First-principles data

Within DFT (r2SCAN), SrMgF4 [Cmc21] is found to have a mass density of 3.91 g/cc and an E_hull (compound itself excluded from the hull) of 19 meV atom⁻¹. In the lab, SrMgF4 (Cmcm) shows a density of 3.9 g/cm³ (X-ray density, X-ray powder diffraction).